Computed values

With r2SCAN with HSE06's shift, we obtain for amorphous SiSrBON (25.7 at.% Si, 10.4 at.% Sr, 5.4 at.% B, 35.7 at.% O and 22.8 at.% N) (remark: a learned potential made the glass) a calculated Tauc gap of 5.080 eV and a refractive index at 633 nm of 1.733.

With r²SCAN, we obtain for ZnB2O4 (zinc metaborate) (C2/c) an occupation n_3d per Zn atom of 10, an occupied Zn 3d band center relative to the valence band maximum of -4.25 eV, an occupation n_2p per B atom of 1.0, an occupied B 2p band center relative to the valence band maximum of -5.67 eV, an occupation n_2p per O atom of 5.0 and an occupied O 2p band center relative to the valence band maximum of -3.61 eV.